Computed values

crystal; symmetry; method; remark; result
NSr; C2/m; PBEsol; -; "unit cell volume (Z = 8) 333.0 Å³; volume per atom 20.82 Å³"
Na2AgBr3; Immm; r²SCAN+rVV10; -; unit cell volume (12 atoms) 298.3 Å³
LaVBN; P4/nmm; PBE; -; unit cell volume (8 atoms) 114.0 Å³
CdHgSe2; P-4m2; PBE+D3; -; "unit cell volume 114.1 Å³; number of formula units Z 1; volume per atom 28.53 Å³"
Li6AsPO8; P23; SevenNet-l3i5 (machine-learned potential); -; unit cell volume (Z = 1) 165.5 Å³
W2AlC; P63/mmc; TM; -; unit cell volume (8 atoms) 104.2 Å³
F10HfPb3; Pmmm; PET-MAD-S 1.6 (machine-learned potential); -; "unit cell volume 195.2 Å³; number of formula units Z 1"
In2Ni; I4/mcm; r2SCAN; -; unit cell volume (12 atoms) 222.2 Å³
NbWCo6; P-3m1; PBEsol; -; "unit cell volume 180.7 Å³; number of atoms in the cell 16"
Li4CaP2; R-3m; HSE06; -; "unit cell volume (hexagonal axes) 345.2 Å³; number of formula units Z 3"
Al4PAs2Sb; R3m; MACE-MPA-0 (machine-learned potential); -; "unit cell volume (hexagonal axes) 574.6 Å³; number of formula units Z 3; volume per atom 23.94 Å³"
Cl2H2O5; P21/m; r²SCAN+D4; -; "unit cell volume 257.8 Å³; number of atoms in the cell 18"
Al2VO5; Cmcm; r²SCAN+rVV10; -; unit cell volume (Z = 4) 319.0 Å³
AgBrClRb; Cmcm; r²SCAN+rVV10; -; "unit cell volume (Z = 4) 454.9 Å³; volume per atom 28.43 Å³"
CrFe3Zr4; P4/mmm; PET-OMat-S (machine-learned potential); -; "unit cell volume 130.0 Å³; number of atoms in the cell 8"
ClPRe; P21/c; r2SCAN; -; unit cell volume (Z = 4) 226.1 Å³
TaNbC2; R-3m; PBE; -; unit cell volume (hexagonal axes, 12 atoms) 135.2 Å³
MgSn3Te4; I4/mmm; vdW-DF3-opt2; -; unit cell volume (Z = 2) 493.8 Å³
Rb3S32Ta3W13; P-6; r2SCAN; -; "unit cell volume 1253 Å³; number of formula units Z 1; volume per atom 24.57 Å³"
CsDyTe3Zn; Cmcm; revPBE; -; "unit cell volume (Z = 4) 952.1 Å³; volume per atom 39.67 Å³"
alpha-Sn; -; PET-OMAD-S (machine-learned potential); -; unit cell volume (8 atoms) 278.3 Å³
NNi3Zn; Cmcm; r2SCAN; -; "unit cell volume 204.2 Å³; number of atoms in the cell 20; volume per atom 10.21 Å³"
Fe5Hg; Cmmm; HISS; doubtful; unit cell volume (12 atoms) 179.8 Å³
TaRuCoNi; F-43m; PBE+rVV10L; -; unit cell volume (16 atoms) 216.2 Å³